Computed values

tetragonal BeO (beryllium oxide) (space group #136), neon at an interstitial site (Neᵢ) | the study of a defect (r2SCAN, against HSE06's band edges) | E_form (mid-gap Fermi level, growth conditions favoring the defect): 5.30 eV | formation energy of the interstitial with the Fermi level at midgap, referenced to the pure element: 5.30 eV
trigonal Ge₃N₄ (germanium nitride) (space group #159), germanium-site chromium (CrGe) | the study of a defect (r2SCAN, against HSE06's band edges) | E_form (mid-gap Fermi level, growth conditions favoring the defect): 1.18 eV
DyCuO2 (space group R-3m), N on O's site | the study of a defect (r2SCAN, against HSE06's band edges, with one trapped carrier's self-interaction removed) | E_form (mid-gap Fermi level, growth conditions favoring the defect): 3.55 eV
orthorhombic CaF₂ (calcium fluoride) (space group #62), cobalt at an interstitial site (Coᵢ) | the study of a defect (r2SCAN, against HSE06's band edges) | E_form (mid-gap Fermi level, growth conditions favoring the defect): 4.46 eV | formation energy of the interstitial with the Fermi level at midgap, referenced to the pure element: 4.46 eV